Ni7Ga [Fm-3m] / r2SCAN / CIE L*: 83 / CIELAB a*: 3 / CIELAB b*: 0.00 / C*_ab: 3